Q: What does DD-RSH-CAM give for a missing O atom in SbP5O14 [Pnma] (crystallographic site 8d, x/a = 0.12, y/b = 0.5, z/c = 0.68) (remark: further charges may be stable)?
A: The E(2+/0) - E_VBM is 4.51 eV, the E_CBM - E(2+/0) is 3.78 eV, the E(0/2-) - E_VBM is 5.17 eV and the E_CBM - E(0/2-) is 3.13 eV.

Q: What does r2SCAN with HSE06 band edges give for an Er-on-Zn substitution in ilmenite-type ZnGeO3 (remark: 4f levels left out)?
A: The E(1+/0) - E_VBM is 4.40 eV and the E_CBM - E(1+/0) is 0.02 eV.

Q: What does DD-RSH-CAM give for O vacancy in geikielite (MgTiO3) [R-3] (remark: further charges may be stable)?
A: The E(2+/1+) - E_VBM is 4.54 eV, the E_CBM - E(2+/1+) is 2.24 eV, the E(1+/0) - E_VBM is 5.03 eV and the E_CBM - E(1+/0) is 1.74 eV.

Q: What does HSE06 hybrid DFT give for As at an interstitial site in β-Si3N4 (remark: further charges may be stable)?
A: The E(3+/2+) - E_VBM is 0.02 eV, the E_CBM - E(3+/2+) is 5.75 eV, the E(2+/1+) - E_VBM is 1.68 eV, the E_CBM - E(2+/1+) is 4.08 eV, the E(1+/0) - E_VBM is 2.75 eV and the E_CBM - E(1+/0) is 3.02 eV.

Q: What does HSE06 hybrid DFT give for Ti at an interstitial site in Zr0.3333O0.6667 glass (mean value for the sites sampled) (remark: this method failed its lab check; a learned potential made the glass; the carrier often lies away from the defect)?
A: The E(2+/0) - E_VBM is 4.42 eV and the E_CBM - E(2+/0) is 0.79 eV.

Q: What does r2SCAN with HSE06 band edges give for a Cr-on-Sn substitution in BeSnAsP [I212121] (remark: further charges may be stable)?
A: The E(0/1-) - E_VBM is 0.67 eV and the E_CBM - E(0/1-) is 0.70 eV.

Task: estimate the DD-RSH-CAM result for a missing Ag atom in AgIn2AsS2 [I-4m2].
Answer: E(0/1-) - E_VBM 0.06 eV and E_CBM - E(0/1-) 0.94 eV

Task: estimate the r2SCAN with HSE06 band edges result for interstitial Bi in Bi6SeO12 [R-3] (remark: further charges may be stable).
Answer: E(5+/3+) - E_VBM 0.66 eV, E_CBM - E(5+/3+) 2.37 eV, E(3+/2+) - E_VBM 0.87 eV, E_CBM - E(3+/2+) 2.16 eV, E(2+/1+) - E_VBM 0.97 eV and E_CBM - E(2+/1+) 2.06 eV

Q: What does HSE06 hybrid DFT give for a C-on-N substitution in In3AlN4 [Cm] (2a site at (0.2, 0, 0.22)) (remark: further charges may be stable)?
A: The E(3+/1-) - E_VBM is 0.95 eV and the E_CBM - E(3+/1-) is 0.46 eV.

Task: estimate the PBE0 result for a Ga-on-Si substitution adjacent to a C-on-Si substitution in α-quartz SiO2.
Answer: E(0/1-) - E_VBM 2.51 eV

Q: What does r2SCAN with HSE06 band edges give for a F-on-O substitution in Cu2InGaO4 [P-3m1] (2d (1/3, 2/3, z) with z = 0.42)?
A: The E(1+/0) - E_VBM is 1.79 eV and the E_CBM - E(1+/0) is 0.08 eV.

Task: estimate the r2SCAN+rVV10 with HSE06 band edges result for a missing C atom in C6H5Cl2NaO4S [P21/c] (reduced coordinates (0.42, 0.07, 0.75), position 4e) (remark: further charges may be stable).
Answer: E(1+/0) - E_VBM 0.38 eV and E_CBM - E(1+/0) 4.42 eV

Q: What does r2SCAN+rVV10 with HSE06 band edges give for a N-on-Se substitution in MgCdTeSe [R3m]?
A: The E(0/1-) - E_VBM is 0.11 eV and the E_CBM - E(0/1-) is 1.72 eV.

Task: estimate the HSE06 hybrid DFT result for H at an interstitial site in Ba2ZrTiO6 [Fm-3m] (remark: further charges may be stable).
Answer: E(1+/0) - E_VBM 3.74 eV and E_CBM - E(1+/0) 0.12 eV

Q: What does r2SCAN with HSE06 band edges give for a N-on-S substitution in RbAg3S2 [C2/m] (4i position, fractional coordinates 0.48, 0, 0.77)?
A: The E(0/1-) - E_VBM is 0.97 eV and the E_CBM - E(0/1-) is 0.18 eV.

Q: What does r2SCAN+rVV10 with HSE06 band edges give for a Fe-on-Ga substitution in Ba2YGaTe5 [Cmc21]?
A: The E(0/1-) - E_VBM is 0.83 eV and the E_CBM - E(0/1-) is 0.25 eV.

Task: estimate the r2SCAN with HSE06 band edges result for a missing Ga atom in TaPtGa [F-43m] (remark: further charges may be stable).
Answer: E(1-/2-) - E_VBM 1.03 eV, E_CBM - E(1-/2-) 0.60 eV, E(2-/3-) - E_VBM 1.11 eV and E_CBM - E(2-/3-) 0.52 eV

Q: What does r2SCAN with HSE06 band edges give for a Li-on-Ca substitution in beta-CaB4O7 (remark: further charges may be stable)?
A: The E(0/1-) - E_VBM is 1.66 eV and the E_CBM - E(0/1-) is 6.93 eV.

Task: estimate the HSE06 hybrid DFT result for N on S's site in CdAl4Sb4S [R3m].
Answer: E(0/1-) - E_VBM 0.05 eV and E_CBM - E(0/1-) 1.29 eV

Task: estimate the r2SCAN with HSE06 band edges result for a missing Bi atom in Ca2AgBiS4 [Fmm2].
Answer: E(2-/3-) - E_VBM 0.31 eV and E_CBM - E(2-/3-) 1.00 eV

Task: estimate the PBE0 result for a Zn-on-Al substitution in α-Al2O3 [R-3c].
Answer: E(1+/0) - E_VBM 0.92 eV and E(0/1-) - E_VBM 1.38 eV

Q: What does r2SCAN+rVV10 with HSE06 band edges give for interstitial H in beta-SeO2 [Pmc21] (remark: The perfect crystal gains by a distortion that a defect or a carrier set off in another calculation, so it is probably unstable at 0 K, and these numbers are for the undistorted form)?
A: The E(1+/0) - E_VBM is 3.23 eV, the E_CBM - E(1+/0) is 1.96 eV, the E(0/1-) - E_VBM is 3.26 eV and the E_CBM - E(0/1-) is 1.94 eV.

Q: What does DD-RSH-CAM give for H at an interstitial site in GaAl2As3 [Cc]?
A: The E(1+/1-) - E_VBM is 1.07 eV and the E_CBM - E(1+/1-) is 1.09 eV.

Task: estimate the HSE06 hybrid DFT result for a missing Ca atom in BaCaZnP2 [Cmc21] (remark: further charges may be stable).
Answer: E(2+/0) - E_VBM 0.16 eV, E_CBM - E(2+/0) 1.03 eV, E(0/2-) - E_VBM 0.25 eV and E_CBM - E(0/2-) 0.94 eV

Task: estimate the HSE06 hybrid DFT result for a F-on-O substitution in Sc2(SeO3)3 [P63/m] (12i position, fractional coordinates 0.17, 0.75, 0.58).
Answer: E(1+/0) - E_VBM 2.78 eV, E_CBM - E(1+/0) 2.93 eV, E(0/1-) - E_VBM 3.66 eV and E_CBM - E(0/1-) 2.05 eV

Q: What does r2SCAN+rVV10 with HSE06 band edges give for a Zr-on-Bi substitution in Bi2Se3 [C2/m] (4i position, fractional coordinates 0.23, 0, 0.7)?
A: The E(1+/0) - E_VBM is 0.84 eV and the E_CBM - E(1+/0) is 0.00 eV.

Q: What does HSE06 hybrid DFT give for H at an interstitial site in CNAS (Ca3Al3NbSi2O14)?
A: The E(1+/0) - E_VBM is 4.60 eV, the E_CBM - E(1+/0) is 1.00 eV, the E(0/1-) - E_VBM is 4.83 eV and the E_CBM - E(0/1-) is 0.76 eV.

Task: estimate the HSE06 hybrid DFT result for Si on the B site in CaSi(BO3)2 [R-3].
Answer: E(1+/1-) - E_VBM 5.90 eV and E_CBM - E(1+/1-) 1.95 eV

Task: estimate the r2SCAN with HSE06 band edges result for Tm on Te's site in Zn2MoO4(TeO3) [P21] (remark: 4f levels left out).
Answer: E(3+/2+) - E_VBM 0.63 eV, E_CBM - E(3+/2+) 4.17 eV, E(2+/1+) - E_VBM 1.31 eV, E_CBM - E(2+/1+) 3.49 eV, E(0/1-) - E_VBM 2.17 eV and E_CBM - E(0/1-) 2.63 eV

Q: What does HSE06 hybrid DFT give for a N-on-O substitution in SrNb2O6 [P21/c] (reduced coordinates (0.45, 0.64, 0.71), position 4e)?
A: The E(3+/2+) - E_VBM is 1.90 eV and the E_CBM - E(3+/2+) is 2.63 eV.

Q: What does r2SCAN+rVV10 with HSE06 band edges give for a missing O atom in C16H6O8Pb2 [C2/m] (8j, frac. coords. 0.12 0.13 0.33)?
A: The E(2+/1+) - E_VBM is 0.51 eV, the E_CBM - E(2+/1+) is 2.75 eV, the E(1+/0) - E_VBM is 1.21 eV, the E_CBM - E(1+/0) is 2.04 eV, the E(0/1-) - E_VBM is 2.76 eV and the E_CBM - E(0/1-) is 0.50 eV.

Q: What does r2SCAN with HSE06 band edges give for a missing Ba atom in melilite-type Ba2MgSi2O7 (remark: further charges may be stable)?
A: The E(1-/2-) - E_VBM is 2.41 eV and the E_CBM - E(1-/2-) is 3.86 eV.